Calculated properties

| Compound | Symmetry | Functional | Result |
|---|---|---|---|
| PdInSn4 | P4/mmm | DFT-LDA | unit cell volume (6 atoms) 152.0 Å³ |
| Sr2In2O5 | Pnma | r²SCAN | unit cell volume (36 atoms) 562.3 Å³; volume per atom 15.62 Å³ |